Pb₂HgSSe₂ (I4mm, No. 107) by PBEsol => cell volume V (12 atoms) 308.7 Å³, volume per atom 25.72 Å³
V2W (C2/m) by N12 => unit cell volume (6 atoms) 83.92 Å³
B2 AlRu by LDA => cell volume V 25.90 Å³, number of atoms in the cell 2
Rb₂KTlI₄ (P2/m, No. 10) by LDA => conventional cell volume 335.0 Å³, number of formula units Z 1
Hg2CdZnTe4 (I-4) by PBEsol => cell volume (16 atoms) 521.6 Å³
FeThBr₆ (P1̄, No. 2) by r2SCAN+U => volume of the conventional unit cell (8 atoms) 256.8 Å³
Ta₃Mn₃C (I4₁md, No. 109) by r2SCAN => unit-cell volume 782.9 Å³, number of atoms in the cell 56
orthorhombic lithium manganese(III) oxide by r2SCANh => volume of the conventional unit cell (8 atoms) 72.64 Å³
HgCd4O5 (C2/m) by r2SCAN => unit-cell volume 265.8 Å³, number of atoms in the cell 20
TaVO5 (I4mm) by PBE => unit cell volume 242.1 Å³, number of formula units Z 2
WZnAl2 (I4/mmm) by r2SCAN => cell volume 116.7 Å³, number of formula units Z 2, volume per atom 14.59 Å³
Ag₂HgGeTe₄ (I4̄, No. 82) by r2SCAN+D4 => unit cell volume (16 atoms) 510.1 Å³, volume per atom 31.88 Å³
CuSe (copper(II) selenide) (R3m, No. 160) by SevenNet-0 (machine-learned potential) => unit cell volume (hexagonal axes) 376.1 Å³, number of formula units Z 9
TiTaPt₂ (P4/mmm, No. 123) by r2SCAN => volume of the unit cell 62.68 Å³, number of formula units Z 1
Ce₃AlTiS₇ (P6₃, No. 173) by r2SCAN => volume of the unit cell 543.4 Å³, number of formula units Z 2
K₅BiMoO₄ (P2₁, No. 4) by r2SCAN => unit-cell volume (44 atoms) 1165 Å³, volume per atom 26.47 Å³
InGaNAs (R3m, No. 160) by PBEsol => unit cell volume (hexagonal axes) 224.2 Å³, number of formula units Z 3
SrAu₃Ni₂ (P6/mmm, No. 191) by PBEsol => conventional cell volume 107.6 Å³, number of formula units Z 1
Sc₄BBi₂ (I4/mmm, No. 139) by r2SCAN => unit cell volume 320.4 Å³, number of formula units Z 2
InAlS₃ (P31c, No. 159) by r2SCAN+rVV10 => unit cell volume (Z = 14) 1586 Å³
BaSrIrSi (R3m, No. 160) by r2SCAN+rVV10 => unit cell volume (hexagonal axes, 12 atoms) 393.5 Å³
Pd2AgZn (Fm-3m) by PET-OMAD-S (machine-learned potential) => unit cell volume (16 atoms) 234.9 Å³
Li₂HgSnS₂Te₂ (Fmm2, No. 42) by r2SCAN => unit-cell volume (Z = 4) 881.2 Å³
Zn4HgO5 (C2/m) by SevenNet-0 (machine-learned potential) => cell volume (20 atoms) 235.8 Å³